Computed values

amorphous Ge24Se62Te14; r2SCAN+rVV10 (remark: a learned potential made the glass); constant-volume specific heat (harmonic approximation, 100 K) 0.206 J/g·K; constant-volume specific heat (harmonic approximation, 150 K) 0.244 J/g·K; constant-volume specific heat (harmonic approximation, 200 K) 0.264 J/g·K; constant-volume specific heat (harmonic approximation, 250 K) 0.274 J/g·K; constant-volume specific heat (harmonic approximation, 300 K) 0.281 J/g·K; constant-volume specific heat (harmonic approximation, 400 K) 0.287 J/g·K
titanium hafnium niobium silicon oxide glass (Ti0.64Hf0.14Nb0.13Si0.09O2.065); r2SCAN+rVV10 (remark: a learned potential made the glass); constant-volume specific heat (harmonic approximation, 100 K) 0.197 J/g·K; constant-volume specific heat (harmonic approximation, 150 K) 0.314 J/g·K; constant-volume specific heat (harmonic approximation, 200 K) 0.408 J/g·K; constant-volume specific heat (harmonic approximation, 250 K) 0.479 J/g·K; constant-volume specific heat (harmonic approximation, 300 K) 0.532 J/g·K; constant-volume specific heat (harmonic approximation, 400 K) 0.603 J/g·K
amorphous Ge14S47Se23Te16; r2SCAN+rVV10 (remark: a learned potential made the glass); constant-volume specific heat (harmonic approximation, 100 K) 0.239 J/g·K; constant-volume specific heat (harmonic approximation, 150 K) 0.294 J/g·K; constant-volume specific heat (harmonic approximation, 200 K) 0.326 J/g·K; constant-volume specific heat (harmonic approximation, 250 K) 0.346 J/g·K; constant-volume specific heat (harmonic approximation, 300 K) 0.358 J/g·K; constant-volume specific heat (harmonic approximation, 400 K) 0.371 J/g·K
Se-Sb-As-Te glass (31 at.% Sb, 12 at.% As and 5 at.% Te, balance Se); r2SCAN+rVV10 (remark: a learned potential made the glass); constant-volume specific heat (harmonic approximation, 100 K) 0.201 J/g·K; constant-volume specific heat (harmonic approximation, 150 K) 0.231 J/g·K; constant-volume specific heat (harmonic approximation, 200 K) 0.245 J/g·K; constant-volume specific heat (harmonic approximation, 250 K) 0.251 J/g·K; constant-volume specific heat (harmonic approximation, 300 K) 0.255 J/g·K; constant-volume specific heat (harmonic approximation, 400 K) 0.259 J/g·K
amorphous Sb25Se44S31; r2SCAN+rVV10 (remark: a learned potential made the glass); constant-volume specific heat (harmonic approximation, 500 K) 0.324 J/g·K; constant-volume specific heat (harmonic approximation, 600 K) 0.327 J/g·K
Al-Nb-O glass (cation ratio Al:Nb = 89:11); r2SCAN+rVV10 (remark: a learned potential made the glass); constant-volume specific heat (harmonic approximation, 500 K) 0.908 J/g·K; constant-volume specific heat (harmonic approximation, 600 K) 0.956 J/g·K
zinc gallium indium zirconium oxide glass (Zn0.3Ga0.29In0.22Zr0.19O1.445); r2SCAN+rVV10 (remark: a learned potential made the glass); constant-volume specific heat (harmonic approximation, 500 K) 0.521 J/g·K; constant-volume specific heat (harmonic approximation, 600 K) 0.537 J/g·K
Si32.9B3.7O47.6N15.9 glass; r2SCAN+rVV10 (remark: a learned potential made the glass); constant-volume specific heat (harmonic approximation, 500 K) 0.985 J/g·K; constant-volume specific heat (harmonic approximation, 600 K) 1.06 J/g·K
Zr32.1Y4.4O48.9N14.6 glass; r2SCAN+rVV10 (remark: a learned potential made the glass); constant-volume specific heat (harmonic approximation, 500 K) 0.520 J/g·K; constant-volume specific heat (harmonic approximation, 600 K) 0.536 J/g·K
Se-Ge-P glass (21 at.% Ge and 9 at.% P, balance Se); r2SCAN+rVV10 (remark: a learned potential made the glass); constant-volume specific heat (harmonic approximation, 100 K) 0.221 J/g·K; constant-volume specific heat (harmonic approximation, 150 K) 0.269 J/g·K; constant-volume specific heat (harmonic approximation, 200 K) 0.294 J/g·K; constant-volume specific heat (harmonic approximation, 250 K) 0.309 J/g·K; constant-volume specific heat (harmonic approximation, 300 K) 0.317 J/g·K; constant-volume specific heat (harmonic approximation, 400 K) 0.327 J/g·K
a-Si-C (46 at.% C, balance Si, ρ = 2.253 g/cm³); r2SCAN+rVV10 (remark: a learned potential made the glass); constant-volume specific heat (harmonic approximation, 100 K) 0.202 J/g·K; constant-volume specific heat (harmonic approximation, 150 K) 0.378 J/g·K; constant-volume specific heat (harmonic approximation, 200 K) 0.535 J/g·K; constant-volume specific heat (harmonic approximation, 250 K) 0.665 J/g·K; constant-volume specific heat (harmonic approximation, 300 K) 0.768 J/g·K; constant-volume specific heat (harmonic approximation, 400 K) 0.910 J/g·K
Si0.298C0.649N0.053:H glass (6 at.% H, 2.060 g/cc); r2SCAN+rVV10 (remark: a learned potential made the glass); constant-volume specific heat (harmonic approximation, 500 K) 1.12 J/g·K; constant-volume specific heat (harmonic approximation, 600 K) 1.22 J/g·K
Se-As glass (28 at.% As, balance Se); r2SCAN+rVV10 (remark: a learned potential made the glass); constant-volume specific heat (harmonic approximation, 100 K) 0.227 J/g·K; constant-volume specific heat (harmonic approximation, 150 K) 0.268 J/g·K; constant-volume specific heat (harmonic approximation, 200 K) 0.288 J/g·K; constant-volume specific heat (harmonic approximation, 250 K) 0.299 J/g·K; constant-volume specific heat (harmonic approximation, 300 K) 0.305 J/g·K; constant-volume specific heat (harmonic approximation, 400 K) 0.312 J/g·K
Ge-S-Sb glass (36 at.% S and 20 at.% Sb, balance Ge); r2SCAN+rVV10 (remark: a learned potential made the glass); constant-volume specific heat (harmonic approximation, 500 K) 0.358 J/g·K; constant-volume specific heat (harmonic approximation, 600 K) 0.361 J/g·K